Calculated properties

- YInAl2N4 in No. 82, (001) biaxial strain, ε = +1.5%: DFT (r2SCAN) (remark: without LO-TO splitting) highest optical phonon frequency at Γ 688 cm-1
- ZrSiO4(100)/Pd(001) interface: r²SCAN+rVV10 with HSE06 band edges barrier height ΦBn 2.45 eV
- Mn3Fe2Pt in P3m1: MACE-MPA-0 (machine-learned potential) (remark: not the ground state) formation enthalpy 0.05 eV per atom
- FePtNi3 in No. 44: DFT (PBEsol) net magnetic moment μ 0.99 μ_B/atom
- (H3O)I·2H2O in No. 9: r²SCAN+rVV10 average Bader charge of O -1.24 e, average Bader charge of H 0.63 e, average Bader charge of I -0.68 e
- Rb2KUF6 in No. 14: r²SCAN+U electron effective mass along a direction 3° from the reciprocal axis c* 0.53 m0, electron effective mass perpendicular to that direction 0.54 m0
- MgCu2Zn9 in No. 191: DFT (r2SCAN) interband part of Im ε(ω) at a photon energy of 3 eV 12, interband part of Im ε(ω) at a photon energy of 5 eV 3.0
- Cr13Mn3 in Amm2: DFT (r2SCAN) cell volume per atom 13.4 Å³ per atom
- K2SiO2(NH2)2 in P21/c, holes: HSE06 + spin-orbit coupling (remark: The holes are so heavy that they may hop rather than move in bands, which the calculation assumes) Seebeck coefficient S at T = 900 K and doping concentration 1e+18 cm⁻³ 852 μV K⁻¹, Seebeck coefficient S at T = 900 K and doping concentration 1e+19 cm⁻³ 654 μV K⁻¹, Seebeck coefficient S at T = 900 K and doping concentration 1e+20 cm⁻³ 455 μV K⁻¹, Seebeck coefficient S at T = 900 K and doping concentration 1e+21 cm⁻³ 255 μV K⁻¹
- Ni3As2 in Ibam: DFT (r2SCAN) principal component of the electric field gradient at the arsenic site 6.28 ×10²¹ V/m², EFG asymmetry parameter η at the As site 0.19, absolute value of eQV_zz/h at the arsenic nucleus 47.2 MHz, highest zero-field quadrupole resonance frequency of the As nuclei 23.7 MHz
- MgIn2Sn3 in Cmmm: DFT (r2SCAN) Fermi-level density of states 0.44 per eV per atom
- LiSr4B3P6 in No. 229: DFT (r2SCAN) net magnetic moment μ 0.00 μ_B/atom
- MgZnTe2 in P-4m2: r²SCAN+rVV10 ⟨V_Bader⟩(Mg) 7.5 Å3, ⟨V_Bader⟩(Zn) 17.1 Å3, ⟨V_Bader⟩(Te) 49.1 Å3
- Cu2ScAlSe4 in Aem2: PET-OMAD-S (machine-learned potential) Hill-averaged shear modulus GH 10.67 GPa, VRH-averaged elastic modulus E 30.32 GPa, ν_VRH 0.421, isotropic aggregate VP 4.044 km/s, transverse wave speed cT in a polycrystalline solid 1.494 km/s, Debye temperature (elastic) 179.2 K
- TiPdGe in No. 62, holes: r²SCAN + spin-orbit coupling (remark: The undoped crystal's own electrons and holes change the coefficient by 10 μV/K or more up to 10²⁰ per cm³ at 300 K, up to 10²¹ at 600 K and up to 10²¹ at 900 K, and the second set's often at heavier doping and lower temperature too. Those values hang on the overlap, and on giving electrons and holes the same relaxation time. HSE06 gives these bands no gap) Seebeck coefficient S at T = 900 K and doping concentration 1e+18 cm⁻³ 16 μV K⁻¹, Seebeck coefficient S at T = 900 K and doping concentration 1e+19 cm⁻³ 16 μV K⁻¹, Seebeck coefficient S at T = 900 K and doping concentration 1e+20 cm⁻³ 22 μV K⁻¹, Seebeck coefficient S at T = 900 K and doping concentration 1e+21 cm⁻³ 66 μV K⁻¹
- Ni4Bi2Sb2As3P in P1: MS-PBEl (remark: doubtful: it includes the strain energy of another functional's geometry) mixing energy relative to Ni2BiSbAs2 and Ni2BiSbP2 in the P21 structure 0.995 meV per atom
- SrZnSn in No. 194: DFT (r2SCAN) C_abs/V of a small sphere in water (400–700 nm) 16 μm²/μm³, C_abs/V of a small sphere in water (700–1350 nm) 2.8 μm²/μm³
- Fe2AlSi in No. 123, (110) face, 15.7 Å thick: MACE-MPA-0 (machine-learned potential) specific surface energy 1.78 J m-2
- Cu2MgIn2S5 in No. 8: DFT (r2SCAN) Fröhlich coupling constant α for electrons 0.285, polaron binding energy for electrons 10 meV, electron polaron effective mass 0.15 m0, hole Fröhlich coupling constant 0.834, binding energy of the hole polaron 31 meV, polaron effective mass mp* (holes) 1.0 m0
- Rb2AgAsCl6 in No. 225: r²SCAN+rVV10 As 4p orbital occupancy per atom 2.2, Cl 3p orbital occupancy per atom 5.5, DOS-weighted average of E − E_VBM over occupied Cl 3p states -3.23 eV
- YHfZr2P4 in P2/m: DFT (r2SCAN) average Bader charge of Y 1.74 e, average Bader charge of Hf 1.85 e, average Bader charge of Zr 1.77 e, average Bader charge of P -1.78 e
- RaB2H6 in No. 160: DFT (PBEsol) K0 23 GPa
- Ca5Zn2Sb in No. 69, neutral Sb vacancy (VSb), supercell size: 32 atoms, reference: pure elements: hybrid DFT (HSE06) (remark: doubtful: it includes the strain energy of another functional's geometry) defect formation energy 2.99 eV
- WNi6Al in No. 123: DFT (r2SCAN) C_abs/V of a small sphere in water (400–700 nm) 10 μm²/μm³, C_abs/V of a small sphere in water (700–1350 nm) 2.4 μm²/μm³